At the r²SCAN level, the (10-11) face of Pd3Se2 (palladium selenide) (R32, #155) shows a ΔE_ads of undissociated CH4 at the r²SCAN level of -0.10 eV.